DFT results

Q: What does r²SCAN+rVV10 give for Pm-3m NiAl(110) on P42/mnm GeO2(110) (remark: this method failed a lab check: work of separation)?
A: The work of separation is 1.45 J/m².

Q: What does DFT (r2SCAN) give for Ti6Al2C (P4/mmm, tetragonal)?
A: The density is 4.227 g/cm³, the mean distance to the nearest neighbour is 2.428 Å, the lattice constant a is 4.148 Å, the lattice constant c is 8.064 Å and the mean distance from the Al site to its 12 nearest neighbours is 2.906 Å.

Task: estimate the HSE06 + SOC result for FeOCl-type titanium nitride iodide.
Answer: undoped Seebeck coefficient (a, 300 K) 157 μV/K, undoped Seebeck coefficient (a, 600 K) 116 μV/K, undoped Seebeck coefficient (a, 900 K) 124 μV/K, undoped Seebeck coefficient (b, 300 K) -358 μV/K, undoped Seebeck coefficient (b, 600 K) -278 μV/K and undoped Seebeck coefficient (b, 900 K) -255 μV/K

Q: What does DFT-LDA give for VPd (Pmma, orthorhombic)?
A: The density of states within about 0.2 eV of the Fermi level is 1.172 states/eV per atom and the mean Fermi velocity is 2.833 10⁵ m/s.

Q: What does r²SCAN+U+rVV10 give for CsAgMoCl6 (P312, trigonal)?
A: The other spins edge below the valence band top is 0.19 eV and the other spins edge above the conduction band bottom is 1.70 eV.

Q: What does r²SCAN + SOC give for holes in Zn2BeO3 (Imm2)?
A: The Seebeck coefficient at 900 K (doping 1e+18 per cm³) is 765 μV/K, the Seebeck coefficient at 900 K (doping 1e+19 per cm³) is 567 μV/K, the Seebeck coefficient at 900 K (doping 1e+20 per cm³) is 371 μV/K and the Seebeck coefficient at 900 K (doping 1e+21 per cm³) is 190 μV/K.

Q: What does DFT (r2SCAN) give for CaLa4Y15 (P4/mmm, tetragonal)?
A: The states at the Fermi level is 0.92 per eV per atom.

Task: estimate the hybrid DFT (HSE06) result for InGaPAs (Pmm2).
Answer: calculated smallest direct gap 1.107 eV

Q: What does r²SCAN+U give for La4FeGa3O12 (P-1, triclinic)?
A: The shear modulus is 87.8 GPa, the Young's modulus is 226 GPa, the Poisson ratio is 0.29, the density is 7.04 g/cm³, the hydrostatic bulk modulus is 177 GPa and the universal anisotropy index is 0.12.

Q: What does r²SCAN+U give for MnIn2OsO8 (Cmmm, orthorhombic)?
A: The formation energy is -1.59 eV per atom.

Q: What does r²SCAN+rVV10 with HSE06 band edges give for Ca on Sr's site in SrCa2Se3 (P-3m1) (in the growth that favours it most)?
A: The formation energy with Fermi level in mid gap is 0.01 eV.

Q: What does DFT (r2SCAN) give for VNiPt6 (P4/mmm, tetragonal) (remark: metallic, and in good metals electrons carry most of the heat)?
A: The bulk over shear modulus is 2.37, the longitudinal sound speed is 4.55 km/s, the transverse sound speed is 2.37 km/s, the mean sound speed is 2.65 km/s, the Debye temperature is 323 K and the minimum lattice thermal conductivity is 0.87 W/(m K).